DFT results

YScTi₂O₇ (No. 5), N incorporated on the O sublattice (site 3 of 4), doped with 7.14% nitrogen; DFT-HSE06; theoretical largest energy gap near the Fermi level 2.131 eV; theoretical energy separation between the highest filled and lowest empty states 2.111 eV; total magnetic moment per cell 1 μ_B; largest atomic spin magnetic moment 0.566 μ_B
La₅AgSe₈ (No. 82); r²SCAN + spin-orbit coupling; undoped electrical conductivity over relaxation time along the a axis at 900 K 0.00026 ×10¹⁸ per Ω m s; conductivity-to-relaxation-time ratio (undoped, c direction, 900 K) 8.4e-05 ×10¹⁸ per Ω m s
AgIn₅S₈ (No. 111); r²SCAN+rVV10 and r²SCAN; Frohlich constant for electrons 0.766; electron polaron binding energy Ep 20 meV; polaronic electron mass 0.23 mₑ; dimensionless Fröhlich hole–phonon coupling constant 2.57; Eb (hole polaron) 68 meV; polaron mass for holes 3.8 mₑ
Y₄Au₃Zn (No. 123), (110) facet, slab thickness = 5.0 Å; vdW-DF-cx (remark: doubtful: it includes the strain energy of another functional's geometry); specific surface energy 1.47 J m-2